CoNiCu (I4mm) | PBEsol (remark: another spin order may be lower) | total magnetic moment 2.27 μB per formula unit
BaFe4O7 (P63/m) | r2SCAN+U | total magnetic moment 0.00 μB per formula unit
BeSiS3 (Cmc21) | HSE06+D3 | total magnetic moment 0.00 μB per formula unit
ScNi5 (P6/mmm, hexagonal) | r2SCAN | total magnetic moment 1.90 μB per formula unit
Cu2HgS3 (Imm2) | r2SCAN | total magnetic moment 0.00 μB per formula unit
Lu2OCl4 (P4_2/nnm, tetragonal) | r2SCAN | total magnetic moment 0.00 μB per formula unit
MnCo2Ni9 (P4/mmm, tetragonal) | LDA | total magnetic moment 12.44 μB per formula unit
Hf5Mn4Cu (P4/mmm, tetragonal) | HISS (remark: doubtful: it relaxed to a cell whose proportions differ from the given one's by over 8%; other calculations of this phase find no net moment) | total magnetic moment 7.63 μB per formula unit